Simulation summary

With r²SCAN+rVV10, we obtain for InS₈Zr₄ (R3̄m, no. 166) a bulk modulus B of 20 GPa.
With DFT (r2SCAN), we obtain for AuRhTa₂ (Pmmm, no. 47) a bulk modulus B of 234 GPa.
Calculations on Ti3PtAl2N (Fd-3m) with DFT (r2SCAN) yield a bulk modulus B of 187 GPa.
With DFT (r2SCAN), we obtain for K₂LiO₄P (C2/m, no. 12) a bulk modulus B of 50 GPa.
Calculations on Co₅CuS₈ (F4̄3m, no. 216) with DFT (r2SCAN) yield a bulk modulus B of 116 GPa.
With SevenNet-0 (machine-learned potential), we obtain for AlOTi₂ (P6₃/mmc, no. 194) a bulk modulus B of 137 GPa.
Calculations on Ho4SeS2 (R-3m) with DFT (r2SCAN) yield a bulk modulus B of 82 GPa.
With DFT (r2SCAN), we obtain for Pd4B (C2/c) a bulk modulus B of 170 GPa.